Computed values

Ag2Mg7SnTe10 in P2, neutral Ag vacancy (VAg) by r²SCAN+rVV10 -> M_tot(with vacancy) − M_tot(pristine) 0.93 μ_B
Ca4Sn2O in I41/amd, neutral Ca vacancy (VCa) by r²SCAN+rVV10 -> M_tot(with vacancy) − M_tot(pristine) 0.00 μ_B
beta-bismuth niobate, neutral O vacancy (VO) by r²SCAN -> M_tot(with vacancy) − M_tot(pristine) 0.00 μ_B
kesterite-type CZTSe, neutral Se vacancy (VSe) by r²SCAN -> M_tot(with vacancy) − M_tot(pristine) 0.00 μ_B
La3AgSn3 in C2/m, neutral Sn vacancy by r²SCAN -> M_tot(with vacancy) − M_tot(pristine) 0.09 μ_B
CsSb2O4(PO4) in C2/m, neutral Sb vacancy (VSb) by r²SCAN+rVV10 -> M_tot(with vacancy) − M_tot(pristine) 1 μ_B
KTaWO6 in Ima2, neutral W vacancy (VW) by r²SCAN+rVV10 -> M_tot(with vacancy) − M_tot(pristine) 0.00 μ_B
BaPd2BiSb in P21/m, neutral Ba vacancy (VBa) by r²SCAN+rVV10 -> M_tot(with vacancy) − M_tot(pristine) 0.00 μ_B
Pr2InTe in R-3m, neutral In vacancy by r²SCAN+rVV10 (remark: 4f moments left out) -> M_tot(with vacancy) − M_tot(pristine) 0.00 μ_B